| Formula | Symmetry | Theory | Result |
|---|---|---|---|
| NbMoWPt2Si6 | P1 | PET-MAD-S 1.6 (machine-learned potential) | unit cell volume 159.7 Å³; number of formula units Z 1 |
| CoO2 | I4/m | r²SCAN | cell volume 248.4 Å³; number of formula units Z 8 |
| SnSiC2 | Cm | BEEF-vdW | unit cell volume 328.0 Å³; number of atoms in the cell 24; volume per atom 13.67 Å³ |
| ZrTiAgIn | P4mm | MACE-MPA-0 (machine-learned potential) | cell volume V 78.64 Å³; number of atoms in the cell 4 |
| Y2MnCo | R3m | r2SCAN+rVV10 | volume of the conventional unit cell (hexagonal axes) 279.0 Å³; number of formula units Z 3 |
| CaAc2Sb4 | P-4m2 | GGA-PBE | unit cell volume (7 atoms) 251.2 Å³ |
| zinc-blende aluminium nitride | - | PET-OMat-S (machine-learned potential) | conventional cell volume 85.29 Å³; number of atoms in the cell 8 |
| Mg3Au | Pm-3m | GGA-PBEsol | cell volume 75.12 Å³; number of formula units Z 1 |
| TiNb4 | C2/m | PET-MAD-S 1.6 (machine-learned potential) | volume of the unit cell 180.2 Å³; number of atoms in the cell 10 |
| magnesium gallium oxide (MgGa2O4) | R3m | MACE-MPA-0+D3(BJ) (machine-learned potential) | volume of the unit cell (hexagonal axes, Z = 6) 438.1 Å³ |
| NaTiO(PO4) | Cc | PBE0 | cell volume V (Z = 4) 363.2 Å³; volume per atom 11.35 Å³ |
| NaLi3TiS4 | P-43m | GGA-PBEsol | unit cell volume (9 atoms) 202.0 Å³ |
| Fe3P | I-4 | r2SCAN, at 300 K with vibrations | conventional cell volume 369.0 Å³; number of formula units Z 8 |
| Pd3Se2 | R32 | N12 | unit cell volume (hexagonal axes) 278.5 Å³; number of atoms in the cell 15; volume per atom 18.57 Å³ |
| AsP | R3m | PET-OMAD-S+D3(BJ) (machine-learned potential) | volume of the conventional unit cell (hexagonal axes) 104.0 Å³; number of formula units Z 3 |
| HfZrMoN2 | Cm | r²SCAN | conventional cell volume (20 atoms) 261.3 Å³ |